{"formula": "Mg3Se2S", "sg": "No. 9", "xc": "r2SCAN+rVV10", "11 component of the elastic stiffness tensor in Voigt notation [GPa]": 84.9, "12 component of the elastic stiffness tensor in Voigt notation [GPa]": 41.6, "13 component of the elastic stiffness tensor in Voigt notation [GPa]": 35.6, "22 component of the elastic stiffness tensor in Voigt notation [GPa]": 84.7, "23 component of the elastic stiffness tensor in Voigt notation [GPa]": 35.8, "33 component of the elastic stiffness tensor in Voigt notation [GPa]": 90.5}
{"formula": "Ag2SeO4 (silver selenate)", "sg": "No. 121", "xc": "hybrid DFT (HSE06)", "calculated electronic band gap [eV]": 1.75}
{"formula": "Sr2Mg3Pd2", "sg": "No. 12", "xc": "DFT (r2SCAN)", "perceptual lightness L*": 84, "CIE a*": 1, "CIE b*": 12, "C* (CIELAB color)": 12}
{"formula": "ScOBr (scandium oxybromide)", "sg": "No. 59", "xc": "r2SCAN+rVV10 and r2SCAN", "Fröhlich coupling constant α for holes": 3.51, "E_b (hole polaron) [meV]": 205, "average energy of the polar longitudinal-optic modes [meV]": 56}
{"formula": "NbFeSb (niobium iron antimonide)", "sg": "No. 216", "xc": "DFT (r2SCAN)", "mass density [g/cc]": 8.64, "E_hull (compound itself excluded from the hull) [meV atom⁻¹]": -19, "cohesive energy of the solid [eV per atom]": 4.80}
{"formula": "Ca3Si2As4", "sg": "No. 15", "xc": "DFT (r2SCAN)", "valence-band hole effective mass at an angle of 3° to c [m0]": 0.20, "m_h* along b [m0]": 1.2, "effective mass of holes at 3° to the bc-plane normal [m0]": 1.2}
{"formula": "CaMoN3", "sg": "C2/m", "xc": "r2SCAN+SOC", "remark": "The undoped crystal's own electrons and holes change the coefficient by 10 μV/K or more up to 10¹⁹ per cm³ at 900 K, and the second set's often at heavier doping and lower temperature too. Those values hang on the gap, and on giving electrons and holes the same relaxation time. r2SCAN usually makes a gap too narrow. HSE06 gives these bands a gap of 1.73 eV", "Seebeck coefficient S of the undoped material at 600 K [μV/K]": 104, "Seebeck coefficient S of the undoped material at 900 K [μV/K]": 71}
{"formula": "Cu2NiSnS4 (copper nickel tin sulfide)", "sg": "No. 5", "xc": "hybrid DFT (HSE06)", "calculated electronic band gap [eV]": 0.99, "measured": "Cu2NiSnS4 (phase not stated): optical gap = 1.35 eV (direct, Cu-rich and Ni-poor film, Tauc plot)"}
{"formula": "BeAl2SiN4", "sg": "No. 31", "xc": "hybrid DFT (HSE06)", "calculated electronic band gap [eV]": 6.39}
{"formula": "CaMgTe2", "sg": "No. 166", "xc": "r2SCAN+rVV10", "average phonon frequency of the Ca atoms [cm-1]": 161, "average phonon frequency of the Mg atoms [cm-1]": 168, "average phonon frequency of the Te atoms [cm-1]": 93}
{"formula": "ordered CuGaTe0.5Se1.5", "sg": "No. 5", "xc": "r2SCAN+SOC", "remark": "The undoped crystal's own electrons and holes change the coefficient by 10 μV/K or more up to 10¹⁸ per cm³ at 600 K and up to 10¹⁹ at 900 K, and the second set's often at heavier doping and lower temperature too. Those values, of which some even have their sign reversed, hang on the gap, and on giving electrons and holes the same relaxation time. r2SCAN usually makes a gap too narrow. HSE06 gives these bands a gap of 1.22 eV", "largest principal value of the undoped σ/τ tensor at 300 K [×10¹⁸ per Ω m s]": 5.1e-05, "largest principal value of the undoped σ/τ tensor at 600 K [×10¹⁸ per Ω m s]": 0.023, "largest principal value of the undoped σ/τ tensor at 900 K [×10¹⁸ per Ω m s]": 0.23, "σ/τ (no doping, second principal direction, T = 300 K) [×10¹⁸ per Ω m s]": 4.7e-05, "σ/τ (no doping, second principal direction, T = 600 K) [×10¹⁸ per Ω m s]": 0.022, "σ/τ (no doping, second principal direction, T = 900 K) [×10¹⁸ per Ω m s]": 0.22}
{"formula": "BaGa2O4 (barium gallate)", "sg": "No. 88", "xc": "DFT (PBEsol)", "C33 [GPa]": 269.3, "C44 [GPa]": 18.50, "Poisson's ratio (Hill)": 0.396, "aggregate compressional wave velocity V_P [km/s]": 4.878, "polycrystalline shear wave velocity [km/s]": 2.023, "Debye temperature (elastic) [K]": 283.9}
{"formula": "CdPb5Se6", "sg": "No. 12", "xc": "DFT (PBEsol)", "ΔH_f [eV per atom]": -0.52}
{"formula": "CdTaN2", "sg": "P4/mmm", "xc": "DFT (PBEsol)", "remark": "without LO-TO splitting", "highest optical phonon frequency at Γ [cm-1]": 536}
{"formula": "HfCr4In3", "sg": "No. 123", "xc": "PET-OMat-S (machine-learned potential)", "C44 [GPa]": 74.21, "Poisson's ratio (Hill)": 0.241, "aggregate compressional wave velocity V_P [km/s]": 3.919, "polycrystalline shear wave velocity [km/s]": 2.288, "Debye temperature (elastic) [K]": 290.1}
{"formula": "Zr2Ta2CN", "sg": "No. 10", "xc": "r2SCAN+D3(BJ)", "lowest optical-branch frequency at the BZ center (negative for an imaginary mode) [cm-1]": 90.73}